Computed values

[PBEsol+D3] HgCd2MgTe4 (space group No. 156): unit cell volume (8 atoms) = 267.1 Å³, volume per atom = 33.39 Å³